DFT results

When indium sulfide (In4S3) (space group Pnma) (temperature: 900, bands: hse06, carriers: holes, doping: 19) is calculated with strained cells' levels (r²SCAN, without spin-orbit coupling), the holes' deformation potential is 3.0 eV.